## Cu$_2$Pt$_7$Ba$_3$ (#166)
r2SCAN results
L*: 80
CIE a*: 1
b* (CIELAB color): 4
chroma C*: 4

## K3VO3S (P21/m), F on S's site, in the growth that favours it most
r2SCAN with HSE06 band edges results
formation energy at the VBM for charge state +1: -1.59 eV
formation energy at the VBM for charge state 0: 1.52 eV
formation energy at the VBM for charge state -1: 5.48 eV

## Cr$_2$Mg$_2$O$_7$ (#2)
r2SCAN+U and HSE06 results
max. polar LO freq.: 1065 cm⁻¹

## Al$_2$Mg$_3$Ge$_3$(114) slab (#62)
r2SCAN results
remark: perhaps lowered by a distortion
surface energy per unit area: 0.72 J m-2

## Ta2FeNi9 (P4/mmm)
r2SCAN results
Bader partial charge averaged over Ta sites: 1.36 e
Bader partial charge averaged over Fe sites: 0.53 e
Bader partial charge averaged over Ni sites: -0.36 e

## V$_2$Sr$_3$O$_3$S$_4$ (#173)
r2SCAN results
V$_{zz}$(Sr): 5.73 ×10²¹ V/m²
quadrupole asymmetry parameter for strontium: 0.44
unsigned quadrupole coupling constant (QCC) of Sr: 42.2 MHz
highest pure quadrupole resonance frequency of strontium: 6.93 MHz
V$_{zz}$(O): -1.97 ×10²¹ V/m²
quadrupole asymmetry parameter for oxygen: 0.67

## CdNi$_4$Er (#216)
r2SCAN results
V$_{zz}$(Er): 0.00 ×10²¹ V/m²
V$_{zz}$(Ni): -1.73 ×10²¹ V/m²
quadrupole asymmetry parameter for nickel: 0.00
unsigned quadrupole coupling constant (QCC) of Ni: 6.79 MHz
highest pure quadrupole resonance frequency of nickel: 3.40 MHz
V$_{zz}$(Cd): 0.00 ×10²¹ V/m²

## Ga$_2$Zn$_9$Mg$_3$ (#71)
r2SCAN results
Zn 3d orbital occupancy per atom: 10
band center ε_3d − E$_F$ of occupied Zn states: -7.80 eV
Ga 4s orbital occupancy per atom: 1.6
band center ε_4s − E$_F$ of occupied Ga states: -6.76 eV
Ga 4p orbital occupancy per atom: 3.5
band center ε_4p − E$_F$ of occupied Ga states: -3.71 eV

## ScLuCsF$_7$ (#38)
r2SCAN results
remark: without LO-TO splitting
ω$_{max}$(Γ): 517 cm⁻¹

## AgNi$_4$Y (#216)
r2SCAN results
reflectivity at 450 nm: 51 %
reflectivity at 550 nm: 64 %
reflectivity at 633 nm: 66 %
reflectivity at 650 nm: 66 %

## Cr$_3$MoNbC$_2$ (#8), uniaxially strained by -1% along [001]
HSE06 results
remark: doubtful: the average over energy may be far from the value at the Fermi level itself, and can even change the other way
D(E) averaged from about 0.2 eV below to about 0.2 eV above E$_F$: 0.392 states/eV per atom

## AuTi$_2$B$_2$ (#65)
rev-vdW-DF2 results
remark: doubtful: it includes the strain energy of another functional's geometry
ΔH$_f$: -0.79 eV per atom

## AgLaSeTe (#166)
LDA results
remark: doubtful: it includes the strain energy of another functional's geometry
ΔH$_f$: -1.11 eV per atom

## PaBa$_2$KSe$_5$ (#71)
r2SCAN+rVV10 results
ΔH$_f$: -1.90 eV per atom

## BiZrY (#129)
r2SCAN+rVV10 results
Y 4d orbital occupancy per atom: 2.2
band center ε_4d − E$_F$ of occupied Y states: -1.96 eV
Zr 4d orbital occupancy per atom: 3.2
band center ε_4d − E$_F$ of occupied Zr states: -1.45 eV
Bi 6s orbital occupancy per atom: 1.5
band center ε_6s − E$_F$ of occupied Bi states: -11.67 eV

## In$_4$Au (#88)
r2SCAN results
remark: doubtful: it includes the strain energy of another functional's geometry
ΔH$_f$: -0.15 eV per atom